tetragonal Cu₂ZnSiSe₄ in I4̄, #82; r2SCAN+rVV10; density: 5.34 g/cc; cohesive energy: 3.68 eV atom⁻¹; vs lab value: Cu2ZnSiSe4 (Pmn21): density 5.25 g/cm³
tetragonal LiSc₂CSn in P4/mmm, #123; r2SCAN meta-GGA; density: 4.317 g/cc; mean nearest-neighbor separation: 2.385 angstrom; length of lattice vector a: 4.514 angstrom; cell length c: 4.295 angstrom; average distance from the Li site to its 2 nearest neighbors: 2.148 angstrom
ZnV2S4 in Fd-3m; r2SCAN meta-GGA; density: 3.86 g/cc; signed distance to the hull of all other phases (positive above): 28 meV per atom; cohesive energy: 4.37 eV atom⁻¹
amorphous Si57B25P18 oxide; r2SCAN+rVV10 (remark: a learned potential made the glass); density: 2.186 g/cc; tensile modulus: 49.368 GPa; mean coordination of the cations: 3.785; mean bond length: 1.555 angstrom; formation energy relative to the pure elements: -2.719 eV atom⁻¹